DFT results

## MnRhSe2 (Pmm2, orthorhombic)
r2SCAN+rVV10 results
maximum ρλ over the transport axes: 39.0 ×10⁻¹⁶ Ω m²